Simulation summary

NbRu3O8 (space group C2/m), (001)-plane biaxial strain: -1% by DFT-r2SCAN -> longest Nb bond length in the first coordination shell 1.991 Å, (001) out-of-plane strain 1.480 %
Nb3VSe10 (space group Pm), +1% biaxial strain in the (001) plane by r2SCAN+D3(BJ) -> longest Nb bond length in the first coordination shell 2.873 Å, (001) out-of-plane strain -1.305 %